| crystal | symmetry | theory | result |
|---|---|---|---|
| BaAu2In | P63/mmc | DFT-r2SCAN | Ba 5p PDOS per atom integrated over occupied states 6.0; occupied Ba 5p band centre relative to EF -14.02 eV; Au 5d PDOS per atom integrated over occupied states 9.7; occupied Au 5d band centre relative to EF -4.63 eV; In 5s PDOS per atom integrated over occupied states 1.5; occupied In 5s band centre relative to EF -5.80 eV |
| Pt5PdBa12 | No. 12 | r2SCAN+rVV10 | Ba 5p PDOS per atom integrated over occupied states 6.0; occupied Ba 5p band centre relative to EF -14.14 eV; Pd 4d PDOS per atom integrated over occupied states 9.7; occupied Pd 4d band centre relative to EF -2.88 eV; Pt 5d PDOS per atom integrated over occupied states 9.5; occupied Pt 5d band centre relative to EF -2.99 eV |